Simulation summary

r2SCAN meta-GGA run on ScMnGa in Imma finished: states at the Fermi level per eV per atom of its element (Sc 3d) = 0.80, states at the Fermi level per eV per atom of its element (Mn 3d) = 0.57, states at the Fermi level per eV per atom of its element (Ga 4s) = 0.030, states at the Fermi level per eV per atom of its element (Ga 4p) = 0.25
r²SCAN+rVV10 run on CsCu2Mn3Te6 in C2/m finished: states at the Fermi level per eV per atom of its element (Cu 3d) = 0.16, states at the Fermi level per eV per atom of its element (Mn 3d) = 0.21, states at the Fermi level per eV per atom of its element (Te 5s) = 0.009, states at the Fermi level per eV per atom of its element (Te 5p) = 0.55